Calculated properties

Formula & Symmetry & Theory & Unit cell volume [Å³] & Number of formula units Z & Volume per atom [Å³] \\
\hline
orthorhombic ScSbS$_{3}$ & Pna2$_{1}$ & r²SCANh & 454.6 & 4 & 22.73 \\
hexagonal ScPdGa & P6$_{3}$/mmc & r²SCAN & 102.7 & 2 & 17.11 \\